First-principles data

ScCu2Ga intermetallic [No. 123] was studied in HSE06, where its conventional cell volume (4 atoms) equals 62.09 Å³ and its volume per atom equals 15.52 Å³.
TiIn2Ge (titanium indium germanide) [No. 14] was studied in r²SCAN, where its volume of the unit cell (Z = 20) equals 1750 Å³.
Within SevenNet-l3i5 (machine-learned potential), SnNa2TeO6 [No. 146] is found to have a unit-cell volume (hexagonal axes) of 412.6 Å³ and a number of atoms in the cell of 30.
ZrPtSi [Pnma] was studied in r²SCAN, where its unit cell volume equals 196.2 Å³ and its number of atoms in the cell equals 12.
Within r2SCAN+U+rVV10, Ca3VI8 [R-3m] is found to have a conventional cell volume (hexagonal axes, Z = 3) of 1388 Å³.
Within r²SCAN, Zr2TiPt intermetallic [No. 131] is found to have a volume of the conventional unit cell (8 atoms) of 150.6 Å³.
YVB4 (yttrium vanadium boride) [No. 191] was studied in PBEsol, where its unit cell volume (Z = 1) equals 56.80 Å³.
Ti4Si2CN [No. 164] was studied in PBEsol, where its volume of the conventional unit cell (8 atoms) equals 98.42 Å³ and its volume per atom equals 12.30 Å³.
MoSnPtTe6 (molybdenum tin platinum telluride) [No. 8] was studied in PBEsol, where its cell volume V (Z = 2) equals 480.1 Å³ and its volume per atom equals 26.67 Å³.
Within MACE-MPA-0 (machine-learned potential), AuCu [Pmmn] is found to have a conventional cell volume (4 atoms) of 60.93 Å³.
Sr3La2Al2O9 (strontium lanthanum aluminum oxide) [No. 139] was studied in r²SCAN, where its unit cell volume (32 atoms) equals 428.8 Å³.
Within r²SCAN, MgGe3O7 [No. 5] is found to have a volume of the conventional unit cell of 244.2 Å³ and a number of formula units Z of 2.